Al₃C₄Nb₃Si₂ (#164) | LDA | density of states within about 0.4 eV of the Fermi level 0.331 states/eV per atom
Co-Cu-Al compound Co₂CuAl₂ (#107) | HSE | density of states within about 0.4 eV of the Fermi level 0.248 states/eV per atom
hafnium zirconium molybdenum nitride HfZr₄MoN₆ (#6), neutral Mo_Zr defect (site 2 of 4), periodic cell with 24 atoms | HSE12s | density of states within about 0.4 eV of the Fermi level 0.361 states/eV per atom
Pd6AuCu2Sn3 (Pmmm) | HSEsol+SOC | density of states within about 0.4 eV of the Fermi level 0.348 states/eV per atom
CGe₈Si₃ (#156) | r²SCAN | density of states within about 0.4 eV of the Fermi level 0.082 states/eV per atom
ordered InP₀.₅As₀.₅ (#156), neutral v_In defect, periodic cell with 36 atoms | TM | density of states within about 0.4 eV of the Fermi level 0.417 states/eV per atom
tenorite (CuO) | r²SCAN | density of states within about 0.4 eV of the Fermi level 0.565 states/eV per atom
S₃SbSc₄ (#194) | GGA-PBEsol | density of states within about 0.4 eV of the Fermi level 0.493 states/eV per atom